Simulation summary

crystal	space group	theory	result
CdSO4	C2/c	DFT (PBEsol)	conventional cell volume (24 atoms) 331.4 Å³
lithium lutetium nickel germanide LiLuNiGe	F-43m	LAK	cell volume 242.4 Å³; number of formula units Z 4
yttrium platinum telluride Y2Pt2Te	P-6m2	DFT (LDA)	cell volume V 121.8 Å³; number of atoms in the cell 5
SnBrF	Pmn2_1	r2SCAN+rVV10	cell volume V (6 atoms) 135.7 Å³
lithium barium iridium oxide Li2Ba2Ir2O9	C2	DFT (r2SCAN)	unit cell volume 384.9 Å³; number of formula units Z 2; volume per atom 12.83 Å³
Mn-Ir-Ni compound Mn6IrNi	P4/mmm	DFT (PBEsol)	unit-cell volume 86.62 Å³; number of atoms in the cell 8
scandium titanium boride ScTi2B6	P6/mmm	DFT (r2SCAN)	volume of the conventional unit cell (9 atoms) 80.91 Å³; volume per atom 8.990 Å³
calcium bismuth tantalum oxide Ca2BiTaO6	I4/m	DFT (LDA)	volume of the conventional unit cell 270.6 Å³; number of atoms in the cell 20
Cs2Pb2O3	I213	DFT (r2SCAN)	volume of the conventional unit cell 759.6 Å³; number of formula units Z 4
Zn3BN3	P4/mmm	DFT (LDA)	unit cell volume (7 atoms) 69.98 Å³; volume per atom 9.997 Å³
sodium zinc antimonide NaZnSb	Pnma	DFT (PBE)	cell volume V 290.0 Å³; number of formula units Z 4; volume per atom 24.17 Å³
sodium copper bromide Na3CuBr4	P-43m	PW91	unit cell volume 252.4 Å³; number of atoms in the cell 8; volume per atom 31.55 Å³